Simulation summary

orthorhombic Se5Ti (space group #63)
functional: rev-vdW-DF2
density: 5.05 g/cm³
energy above competing phases: -11 meV/atom
states at Fermi level: 0.01 per eV per atom

tetragonal GeMnO4 (space group #109)
functional: r2SCAN+U
bulk modulus: 250 GPa

bixbyite-type samarium(III) oxide
functional: r2SCAN meta-GGA
static permittivity: 13.8
expt.: Sm2O3 (cubic, Ia-3): static permittivity 10 (thin film)

hexagonal Al2HfNi4Ti (space group #187)
functional: r2SCAN meta-GGA
colour CIELAB (L*): 77
colour CIELAB (a*): -4
colour CIELAB (b*): 0.00
colour CIELAB (C*): 4